First-principles data

HSE predicts that monoclinic Tl2SiSe2S in C2/m, No. 12 has a theoretical VBM–CBM gap of 2.21 eV.